formula & symmetry & system & method & surface energy [J/m²] \\
\hline
Rh2In5 & C2/m & (11-2) surface & r2SCAN+rVV10 & 1.07 \\
Cu2Te4Tl2Zr (20-1) & C2/m, No. 12 & - & r2SCAN+rVV10 & 0.32 \\